Calculated properties

At the r2SCAN with HSE06 band edges level, interstitial O in Sr2ZnO3 in Pnma (in the growth that favours it most) (remark: further charges may be stable) shows a formation energy at the VBM for charge state +1 of 1.24 eV, a formation energy at the VBM for charge state 0 of 1.90 eV, a formation energy at the VBM for charge state -1 of 4.74 eV and a formation energy at the VBM for charge state -2 of 7.42 eV. At the r²SCAN level, LaCu2GeP in P4/nmm shows an ε″ (interband, 3 eV) of 15 and an ε″ (interband, 5 eV) of 8.5. As measured, Mn2SiO4 (Pnma) has a refractive index of 1.786 (tephroite, at 589 nm) and a size of the birefringence of 0.047 (tephroite, at 589 nm). At the r2SCAN+U shifted to the HSE06 gap level, Mn2SiO4 olivine shows a static refractive index n(0) of 1.78, an optical permittivity ε_opt of 3.16, a RI at 589 nm of 1.80, a birefringence in the long-wavelength limit of 0.025, a Δn at 589 nm of 0.026 and an Abbe no. of 46. According to r²SCAN, Ba5Nb4O15 in P-3m1 (at 600 K) has a lattice thermal conductivity of 1.7 W/(m·K), a κL (isotopically pure) of 1.7 W/(m·K), a polycrystalline lattice thermal conductivity (100 nm grain size) of 1.6 W/(m·K), a lattice thermal diffusivity of 0.63 mm²/s, a volumetric specific heat at constant volume of 2.70 MJ/(m³ K) and a heat-capacity-weighted anharmonic linewidth-to-frequency ratio in percent of 6.3. According to r²SCAN, AgNiF4 in #14 (↑↑↓↓) has a net magnetic moment μ of 0.00 μ_B/atom. According to GGA-PBEsol, Hf2Ni2AlAs in #122 (uniaxially strained by +1% along [001]) has a mh* (harmonic average over directions) of 0.528 m_0, a strain energy of 1.019 meV per atom and an applied uniaxial stress (σ > 0 for tension) of 1.973 GPa. At the r²SCAN level, LaAu3Al4 in P4/mmm shows a Fermi-level density of states of 0.44 per eV per atom. At the HSE level, Mg4La4N4SO3 in #8 (+4.5% biaxial (001) strain at constant perpendicular cell length) shows a computed minimum direct band gap of 2.048 eV and an average in-plane stress (σxx + σyy)/2 (tensile > 0) of 7.161 GPa.